Simulation summary

r2SCAN+rVV10 run on BaLaAgSe2S (Cmcm), (011) surface, ending in Ag over Se, from the bulk band edges finished: surface IP = 5.63 eV
HSE06 run on BaH2TeO2F4 (Pmn21), (100) facet, H termination above OF, from the bulk band edges finished: surface IP = 7.92 eV
r2SCAN run on InSiO3 (P-31m), (0001) surface, ending in In over 3 O, from the bulk band edges finished: surface IP = 6.02 eV
HSE06 run on Sc2MoO6 (P42/mnm), (101) facet, ScO termination above O, from the bulk band edges finished: surface IP = 7.79 eV
rev-vdW-DF2 run on InGaSSe2 (R3m), two-dimensional (2D) nanosheet, 1-layer (remark: doubtful) finished: surface IP = 4.95 eV
r2SCAN run on hexagonal La2O3, (01-11) facet finished: surface IP = 5.01 eV
r2SCAN+U run on Ce(HCO2)3 (R3m), (11-20) facet, O termination above H, C and O, from the bulk band edges finished: surface IP = 4.87 eV
r2SCAN run on KTlBiF6 (Cmmm), (021) facet finished: surface IP = 6.82 eV
r2SCAN run on LiCaN (Pnma), (011) facet finished: surface IP = 2.75 eV
r2SCAN run on Sn(SeO3)2 (P21/c), (10-2) facet, O termination above O and O, from the bulk band edges finished: surface IP = 8.92 eV
r2SCAN run on Ga3VO7 (R3m), (11-20) surface, ending in GaO over O, from the bulk band edges finished: surface IP = 8.31 eV
HSE06 run on BaSi2-type SrGe2, (100) facet, Sr termination above Ge, from the bulk band edges finished: surface IP = 3.54 eV